{"compound": "MoPd2", "space_group": "I4/mmm, no. 139", "method": "HSE06", "volume of the conventional unit cell (6 atoms) [Å³]": 88.73, "volume per atom [Å³]": 14.79}
{"compound": "MgPd2Sn", "space_group": "Fm-3m, no. 225", "method": "r²SCAN", "unit cell volume [Å³]": 267.2, "number of atoms in the cell": 16}